- Sc6La2SbAs7 (Imm2, orthorhombic): DFT (PBEsol) cell volume V 725.4 Å³, number of formula units Z 2
- Ti4N5 (I4/m, tetragonal): DFT (PBEsol) volume of the conventional unit cell 179.3 Å³, number of formula units Z 2
- CoSi (Pnma): GFN1-xTB (tight binding) (remark: doubtful: it relaxed to a cell whose proportions differ from the given one's by over 8%) cell volume (8 atoms) 100.6 Å³
- RuMnScSi2 (I-4m2, tetragonal): DFT (r2SCAN) unit-cell volume (10 atoms) 153.2 Å³
- VNiF6 (R-3, rhombohedral): BEEF-vdW (remark: not the ground state) conventional cell volume (hexagonal axes, 24 atoms) 306.0 Å³, volume per atom 12.75 Å³
- Ga3P2As (Cc, monoclinic): MACE-MPA-0 (machine-learned potential) cell volume V 521.8 Å³, number of atoms in the cell 24
- NbScCa2O6 (P4/mmm, tetragonal): rSCAN unit-cell volume (Z = 1) 130.3 Å³
- ScAgO (P4/nmm, tetragonal): DFT (r2SCAN) unit cell volume 94.44 Å³, number of formula units Z 2
- PbZnK2 (Cmcm, orthorhombic): DFT (r2SCAN) volume of the unit cell 582.2 Å³, number of atoms in the cell 16
- Ga2ZnMgSc4 (P4/mmm, tetragonal): DFT (PBEsol) cell volume 150.8 Å³, number of formula units Z 1
- ZnCdSe2 (P-4m2, tetragonal): optB88-vdW conventional cell volume 107.7 Å³, number of formula units Z 1
- Cu3Au-type Ir3Ta: revPBE unit cell volume (4 atoms) 60.92 Å³, volume per atom 15.23 Å³
- LiBSe2 (I-42d, tetragonal): DFT (PBEsol) unit cell volume 278.4 Å³, number of formula units Z 4, volume per atom 17.40 Å³
- zinc blende MgSe (F-43m, cubic): DFT (PBE) unit cell volume 215.1 Å³, number of atoms in the cell 8
- Sn2Mg2Sr (I4/mmm, tetragonal): PET-OMAD-S (machine-learned potential) volume of the conventional unit cell (Z = 2) 273.3 Å³, volume per atom 27.33 Å³
- YbKS2 (R-3m, rhombohedral): DFT (r2SCAN) unit-cell volume (hexagonal axes, 12 atoms) 303.4 Å³